With GGA-PBE, we obtain for Na3HF2 (space group C2/m) a unit cell volume (24 atoms) of 318.5 Å³. With r²SCAN+U, we obtain for BaMgVF6 (space group Cccm) a conventional cell volume of 532.1 Å³ and a number of atoms in the cell of 36. With GGA-PBE, we obtain for Ti2FeRh5B2 (space group P4/mbm) a cell volume V of 254.4 Å³ and a number of atoms in the cell of 20. With PBE+U, we obtain for LiFeGeO4 (space group P6222) a volume of the conventional unit cell (21 atoms) of 331.6 Å³ and a volume per atom of 15.79 Å³. With SevenNet-0 (machine-learned potential), we obtain for Sn2SiGeO8 (space group P1) a unit cell volume of 225.9 Å³ and a number of formula units Z of 1. With r²SCANh, we obtain for Li4Be3Ge2O9 (space group P63cm) a unit cell volume (36 atoms) of 280.1 Å³. Calculations on Pb2GaSbO6 (space group R3) with r²SCAN+rVV10 yield a volume of the conventional unit cell (hexagonal axes) of 371.4 Å³ and a number of atoms in the cell of 30. Calculations on LaRuSbO6 (space group P312) with GGA-PBEsol yield a unit-cell volume (9 atoms) of 123.5 Å³. With r²SCAN+D4, we obtain for IBrCl2 (space group C2/m) a unit cell volume (Z = 2) of 258.6 Å³. With r²SCAN+rVV10, we obtain for CeGdH2Cl4 (space group P-6m2) a cell volume of 167.9 Å³ and a number of formula units Z of 1. Calculations on Ta6SnPb (space group Pm-3) with GGA-PBEsol yield a unit cell volume of 147.8 Å³ and a number of formula units Z of 1. With HSE, we obtain for Ge2SiC (space group P3m1) a unit cell volume (Z = 2) of 128.7 Å³ and a volume per atom of 16.08 Å³.